Simulation summary

Compound & Symmetry & measured & Functional & Remark & net magnetization [Bohr magnetons per atom] \\
\hline
Rb3Fe2Cl9 & P63mc & - & HSE06+D3 & - & 0.00 \\
rock-salt CsF & Fm-3m, No. 225 & - & r2SCAN+rVV10 & - & 0.00 \\
BaTeO3 & P21/m & - & r2SCANh & - & 0.00 \\
MgSiO3 & Pm-3m & - & r2SCAN meta-GGA & - & 0.00 \\
CdOZr3 & Pm-3m, No. 221 & - & r2SCAN meta-GGA & - & 0.00 \\
Hf4ReCu3 & Im-3m & - & DFT (PBE) & - & 0.00 \\
Be2CaN2 & Fddd, No. 70 & - & DFT (PBE) & - & 0.00 \\
Ag2MnCl6 & P-31m & - & r2SCAN+U & - & 0.33 \\
Br4TeW & I4, No. 79 & - & r2SCAN+rVV10 & - & 0.00 \\
Hg4SbF5 & C2 & - & r2SCAN+rVV10 & - & 0.00 \\
BeGeOs & P3_212, No. 153 & - & r2SCAN meta-GGA & - & 0.00 \\
Ti2NiB2 & Cmmm & - & r2SCAN meta-GGA & the magnetic order is undecided & 0.00 \\
Li2SiS3 & P42/mnm & - & r2SCAN meta-GGA & - & 0.00 \\
TlCuAu2S2 & P-31m & - & HSE06 hybrid DFT & - & 0.00 \\
Ba3MgPa2O9 & Cm & - & r2SCAN meta-GGA & - & 0.00 \\
Be3NbNi2 & R3m, No. 160 & - & r2SCAN meta-GGA & - & 0.16 \\
TbScO3 & Pnma & - & r2SCAN meta-GGA & 4f moments left out & 0.00 \\
GeP2 & Pmc2_1, No. 26 & - & r2SCAN+rVV10 & - & 0.00 \\
FNbO3Sr & Cmc2_1, No. 36 & - & r2SCAN meta-GGA & - & 0.00 \\
In3LaNiSn & Cmcm, No. 63 & - & r2SCAN meta-GGA & - & 0.00 \\
As3Na2RbZn3 & P-62m, No. 189 & - & r2SCAN meta-GGA & - & 0.00 \\
rhombohedral CoLaO3 & - & CoLaO3 (phase not stated): saturation moment per atom 0.14 μB (film, 10 K, epitaxially strained on LSAT(111)) & r2SCAN+U & - & 0.00 \\
Cl2LiMg2P & P-3m1, No. 164 & - & r2SCAN+rVV10 & - & 0.00 \\
H2SnTa3 & Ama2, No. 40 & - & r2SCAN meta-GGA & - & 0.00 \\